crystal; space group; theory; remark; total spin moment per formula unit [μB]
MnCrOF2; P21; r2SCAN+U; -; 0.00
Ra₆ThO₈; Fm3̄m, No. 225; r2SCAN; -; 0.00
YRu₃B₂; P6/mmm, No. 191; r2SCAN; -; 0.00
In₂O₂(TeO₃); P2₁/c, No. 14; r2SCAN; -; 0.00
In₈Ga₆AlMoF₃₂; C2/m, No. 12; r2SCAN; the magnetic order is undecided; 3.00
CaAgUSe₄; Imma, No. 74; r2SCAN+rVV10; -; 0.00
LiCa₂P; P6₃/mmc, No. 194; r2SCAN+rVV10; -; 0.00
CoF₃; Pnma, No. 62; r2SCAN+U; -; 0.00
Mg₁₅CdZn₈Se₁₆S₈; P1, No. 1; r2SCANh; -; 0.00
AgHgO₂; P2₁/c, No. 14; r2SCAN+rVV10; -; 0.00
CuNiF5; Cc; r2SCAN+U; -; 0.00
Nb₃MoN₅; Cm, No. 8; r2SCAN; -; 0.00
MgCoO₂; P4/mmm, No. 123; PBEsol; not the ground state; 2.31
Rh₂Pd₃; R3̄m, No. 166; PBEsol; -; 0.00
LiNb₃I₈; P3m1, No. 156; r2SCAN+D4; -; 0.00
AlCrO3; P63/mmc; HSE06; the magnetic order is undecided; 0.00